{"formula": "HoAg2Si2", "sg": "I4/mmm", "xc": "DFT-r2SCAN", "unit cell volume [Å³]": 181.6, "number of atoms in the cell": 10, "volume per atom [Å³]": 18.16}
{"formula": "CaMn2GeN4", "sg": "P1", "xc": "DFT-r2SCAN", "unit cell volume (80 atoms) [Å³]": 906.4}